We ran r2SCAN+U on CoSc$_{2}$O$_{4}$ [Fd$\bar{3}$m] and found that its S$_{vib}$ at 50 K is 4.2 J/(mol K), its S$_{vib}$ at 100 K is 22.4 J/(mol K), its S$_{vib}$ at 200 K is 72.8 J/(mol K), its S$_{vib}$ at 298 K is 121.1 J/(mol K), its S$_{vib}$ at 600 K is 226.8 J/(mol K) and its S$_{vib}$ at 1000 K is 312.2 J/(mol K).

We ran r²SCAN on AuSn$_{4}$ in which Co and In respectively replace 2 of 4 Au and 5 of 16 Sn atoms (remark: it fails the test of stability) and found that its relative formation volume ΔV$_{f}$/V$_{elements}$ is -2.58 %, its formation enthalpy ΔH$_{f}$ is -0.0671 eV/atom and its energy relative to the lowest-energy decomposition products is 0.029 eV/atom.

We ran r²SCAN on Ti$_{3}$NiRu$_{2}$ [P4/mmm] and found that its E$_{hull}$ is 28 meV per atom, its cohesive energy of the solid is 5.88 eV atom⁻¹, its D(E$_{F}$) is 0.45 per eV per atom, its bare Sommerfeld coefficient is 6.36 mJ/(mol K²) and its density is 7.94 g/cm3.

When LaYSb [I4/mmm] is calculated with r2SCAN+rVV10, the E$_{hull}$ is 2 meV per atom, the cohesive energy of the solid is 4.83 eV atom⁻¹, the D(E$_{F}$) is 0.71 per eV per atom, the bare Sommerfeld coefficient is 5.04 mJ/(mol K²), the density is 6.21 g/cm3 and the spin-orbit-corrected formation energy per atom is -1.041 eV atom⁻¹.

When Ba$_{2}$MgAg$_{3}$As$_{4}$ [P$\bar{4}$m2] is calculated with r²SCAN, the E$_{hull}$ is 41 meV per atom, the cohesive energy of the solid is 3.28 eV atom⁻¹, the D(E$_{F}$) is 0.16 per eV per atom, the bare Sommerfeld coefficient is 3.9 mJ/(mol K²) and the density is 6.46 g/cm3.

When TiAlN2 [P4/mmm] is calculated with r²SCAN, the mean linear expansion coefficient α at 300 K is 7.431 10⁻⁶/K, the Grüneisen constant γ at 300 K is 1.904, the C$_{p}$ at 300 K is 71.72 J/(mol K) and the S(298.15 K) is 52.84 J/(mol K).

When Ni$_{20}$Ta$_{80}$ glass is calculated with r²SCAN (remark: a learned potential made the glass; some cells are partly ordered), the phonon contribution to the entropy at 300 K is 4.67 k_B per atom and the zero-point energy (ZPE) is 25.2 meV per atom.

We ran r²SCAN on Y$_{3}$Se$_{2}$S [P$\bar{3}$m1] and found that its E$_{hull}$ is 16 meV per atom, its cohesive energy of the solid is 5.49 eV atom⁻¹, its D(E$_{F}$) is 0.50 per eV per atom, its bare Sommerfeld coefficient is 7.14 mJ/(mol K²) and its density is 5.51 g/cm3.

When Mg$_{2}$Ge$_{2}$As$_{3}$P [C2] is calculated with r²SCAN, the C$_{V}$ at 50 K is 48.8 J/(mol K), the C$_{V}$ at 100 K is 105.6 J/(mol K), the C$_{V}$ at 200 K is 163.2 J/(mol K), the C$_{V}$ at 298 K is 180.8 J/(mol K), the C$_{V}$ at 600 K is 194.4 J/(mol K) and the C$_{V}$ at 1000 K is 197.6 J/(mol K).

We ran PBEsol on gallium orthotantalate (GaTaO$_{4}$) [Cmmm] and found that its min. optical phonon freq. at Γ (imag. as negative) is 97.13 cm-1, its mean electronic dielectric constant ε$_{∞}$ is 5.155, its mean linear expansion coefficient α at 300 K is 5.398 10⁻⁶/K, its Grüneisen constant γ at 300 K is 1.097, its C$_{p}$ at 300 K is 113.58 J/(mol K) and its S(298.15 K) is 113.76 J/(mol K).

We ran r²SCAN on La2Pt3Zn2 [Cmcm] and found that its E$_{hull}$ is 0.0 meV per atom, its cohesive energy of the solid is 5.00 eV atom⁻¹, its D(E$_{F}$) is 0.54 per eV per atom, its bare Sommerfeld coefficient is 8.89 mJ/(mol K²), its density is 11.22 g/cm3 and its spin-orbit-corrected formation energy per atom is -0.985 eV atom⁻¹.

We ran r²SCAN on MgNi10P3 [Fm-3m] and found that its E$_{hull}$ is 39 meV per atom, its cohesive energy of the solid is 4.59 eV atom⁻¹, its D(E$_{F}$) is 0.52 per eV per atom, its bare Sommerfeld coefficient is 17.2 mJ/(mol K²) and its density is 7.11 g/cm3.